Crystal; Space group; Method; Net moment per formula unit [μB]
SiS2; P21/c; rev-vdW-DF2; 0.00